Simulation summary

Sc2Rh3Ga (P-3m1), (10-14) surface
functional: r²SCAN
adsorption energy of the undissociated CH$_{4}$ molecule with the r²SCAN meta-GGA: -0.20 eV